Formula & Space group & Functional & Spin moment of Zr [μB] \\
\hline
C15 ZrZn2 & Fd-3m & HSE06+D3 & 0.67 \\